DFT results

Hf4Fe3Zn (P4/mmm)
functional: r2SCAN meta-GGA
formation energy per atom: -0.16 eV per atom

HfOs (Pm-3m), p-type transport
functional: r²SCAN+SOC
remark: The undoped crystal's own electrons and holes change the coefficient by 10 μV/K or more up to 10²¹ per cm³ at 300 K, up to 10²¹ at 600 K and up to 10²¹ at 900 K, and the second set's often at heavier doping and lower temperature too. Those values hang on the overlap, and on giving electrons and holes the same relaxation time. HSE06 gives these bands no gap
Seebeck coefficient at 300 K and a carrier concentration of 1e+18 cm⁻³: 4 μV/K
Seebeck coefficient at 300 K and a carrier concentration of 1e+19 cm⁻³: 4 μV/K
Seebeck coefficient at 300 K and a carrier concentration of 1e+20 cm⁻³: 5 μV/K
Seebeck coefficient at 300 K and a carrier concentration of 1e+21 cm⁻³: 6 μV/K

Sc5Ni2Si (I4/mcm)
functional: r2SCAN meta-GGA
color coordinate L*: 77
a*: 4
CIELAB yellow-blue coordinate b*: 4
chroma (C*_ab): 6

NaIrSe2 (Fd-3m), temperature: 300
functional: PET-OMAD, anharmonic (SCPH), on a structure that the potential relaxed and DFT didn't
MLIP-based SCPH lowest static phonon frequency of the superlattice at 300 K: 37 1/cm
SCPH static frequency of the lowest cell-doubling phonon at 300 K with an MLIP: 37 1/cm
degree of anharmonicity at 300 K with zero-point vibrations included (SCPH, ML potential): 0.21
F_vib(300 K, SCPH, MLIP): -24.1 meV per atom
lowest temperature of dynamical stability from SCPH with an MLIP: 0.0 K
degree of anharmonicity σ at 300 K from SCPH with a machine-learning interatomic potential, neglecting zero-point vibrations: 0.20